Calculated properties

| compound | space group | system | functional | result |
|---|---|---|---|---|
| Cl4 Pt1 Tl2 | P4/mmm | - | r2SCAN | mass density 5.74 g/cm^3; E_compound − E_competing phases 5 meV/atom; E_coh per atom 3.12 eV/atom |
| CuI:Li (13% CuBr, [Li] = 10^15 cm⁻³, growth temperature 350 °C, anion share 0.66) | - | - | VASP (PBEsol with hybrid band edges) | log₁₀ of the valence-band hole concentration in cm⁻³ 18.82; acceptor ionization energy 0.161 eV |
| ordered WTe0.5Se0.5S | Pmn21 | - | vdW-DF3-opt2 | mass density 8.75 g/cm^3 |
| Pd3 S4 Se2 | P21/c | - | r2SCAN | relative mass taken up as O2 in the first step 10.6 % |
| Be1 Mg1 Si1 | P4/nmm | - | r2SCAN | mass density 2.28 g/cm^3; E_compound − E_competing phases 108 meV/atom; E_coh per atom 3.39 eV/atom; total density of states (TDOS) at EF 0.18 per eV per atom |
| Mn3 Sn1 (0001) | P63/mmc | 8.5 Å thin film | PBEsol | surface formation energy 1.90 J/m² |
| Ca3 Ga2 N4 | C2/c | - | r2SCAN | shear modulus 71 GPa; Young's modulus (Y) 177 GPa |
| In1 N6 Sc5 | C2/m | - | SevenNet-0 (machine-learned potential) | lowest zone-centre optic mode frequency (negative when imaginary) 154.4 cm-1 |